Calculated properties

[GGA-PBEsol] Ir2Mn3RhSn3Ti3 (space group Imm2): cell volume (Z = 2) = 349.4 Å³
[r2SCAN meta-GGA] FeIr2Ge (space group Fm-3m): unit cell volume (16 atoms) = 222.4 Å³, volume per atom = 13.90 Å³
[PBE+D3(BJ)] Bi2SSeTe (space group R3m): cell volume (hexagonal axes, Z = 3) = 432.3 Å³, volume per atom = 28.82 Å³
[r2SCAN meta-GGA] Ta5Zr2 (space group I4/mmm): cell volume V (Z = 2) = 273.3 Å³, volume per atom = 19.52 Å³
[GGA-PBEsol] Fe2Co3 (space group R-3m) (remark: not the ground state): volume of the unit cell (hexagonal axes) = 158.0 Å³, number of atoms in the cell = 15, volume per atom = 10.53 Å³
[GGA-PBEsol] Ca4Cu3H12 (space group Im-3m): cell volume (38 atoms) = 353.0 Å³
[MACE-MPA-0 (machine-learned potential)] LaO4Ta (space group Cmc2_1): unit cell volume = 337.7 Å³, number of formula units Z = 4
[HISS] HfMg6O8 (space group Fm-3m): volume of the conventional unit cell (Z = 4) = 623.3 Å³
[GGA-PBE] matlockite-type BaFI (space group P4/nmm): cell volume (6 atoms) = 180.8 Å³
[RPBE] calcite-type BO3V: unit-cell volume (hexagonal axes) = 281.4 Å³, number of atoms in the cell = 30
[PBE+D3(BJ)] AlAuTe2 (space group P-6m2): unit cell volume (12 atoms) = 381.5 Å³
[GGA-PBE] S5SnZn4 (space group I-4m2): unit cell volume (Z = 2) = 449.6 Å³, volume per atom = 22.48 Å³
[HSEsol] CaNbO4 (space group P2_1/c): unit-cell volume = 293.0 Å³, number of formula units Z = 4
[r2SCAN meta-GGA] chalcopyrite InLiTe2: unit-cell volume (Z = 4) = 534.4 Å³
[r2SCAN meta-GGA] CaIrMnSi2 (space group I-4m2): cell volume = 165.2 Å³, number of formula units Z = 2
[MACE-MPA-0 (machine-learned potential)] Cu2SSeSnTe (space group P2_1): unit cell volume = 293.2 Å³, number of formula units Z = 2